{"formula": "cubic perovskite KMnF3", "sg": "Pm-3m", "xc": "revTPSS", "remark": "in its own antiferromagnetic order", "magnetic moment [μB/formula unit]": 0.00}
{"formula": "KAgHfTe3 (potassium silver hafnium telluride)", "sg": "No. 11", "xc": "r2SCAN", "total spin moment [μB/formula unit]": 0.00}